DFT results

We ran HSE on aluminum rhodium oxide (Al7RhO12) in P-1 and found that its conventional cell volume (40 atoms) is 384.8 Å³.

When Fe9(OH)27·5H2O in P1 is calculated with r2SCAN+U, the conventional cell volume (Z = 1) is 633.4 Å³ and the volume per atom is 8.120 Å³.

We ran r²SCAN on intermetallic La4Zn3Ga in R-3m and found that its conventional cell volume (hexagonal axes) is 636.9 Å³, its number of atoms in the cell is 24 and its volume per atom is 26.54 Å³.

When intermetallic MgZrPdGa in F-43m is calculated with GGA-PBEsol, the conventional cell volume (Z = 4) is 276.2 Å³.

We ran MS-B86bl on intermetallic LaPt4Ag in F-43m and found that its conventional cell volume is 436.6 Å³ and its number of atoms in the cell is 24.

When collapsed tetragonal LaFe2As2 is calculated with AM05, the conventional cell volume (Z = 2) is 167.9 Å³.

When Al2GaNSb2 in P3m1 is calculated with r²SCAN, the conventional cell volume is 138.5 Å³ and the number of formula units Z is 1.

We ran r²SCAN on KZn2BO3Br2 in R32 and found that its conventional cell volume (hexagonal axes) is 606.0 Å³ and its number of atoms in the cell is 27.

When strontium oxide (SrO2) in Cmcm is calculated with r²SCAN, the conventional cell volume (12 atoms) is 208.5 Å³.

When hafnium platinum nickel germanide (Hf2PtNiGe2) in R3m is calculated with SevenNet-0 (machine-learned potential), the conventional cell volume (hexagonal axes, 18 atoms) is 326.8 Å³.

We ran r²SCAN on sodium lithium titanium fluoride (Na3LiTi2F12) in P-421c and found that its conventional cell volume is 466.2 Å³, its number of formula units Z is 2 and its volume per atom is 12.95 Å³.

When intermetallic LaYMg14 in Amm2 is calculated with r²SCAN, the conventional cell volume (32 atoms) is 790.1 Å³ and the volume per atom is 24.69 Å³.

When alpha-CF4 in C2/c is calculated with rVV10, the conventional cell volume (Z = 4) is 251.1 Å³.

When lead gold iodide (PbAuI7) in C2/c is calculated with GGA-PBE, the conventional cell volume is 3470 Å³ and the number of atoms in the cell is 36.

We ran GGA-PBE on intermetallic Zr10CuAuSn6 in P-31m and found that its conventional cell volume (18 atoms) is 389.8 Å³ and its volume per atom is 21.66 Å³.

We ran GGA-PBEsol on Se in Pm-3m and found that its conventional cell volume (1 atom) is 21.62 Å³ and its volume per atom is 21.62 Å³.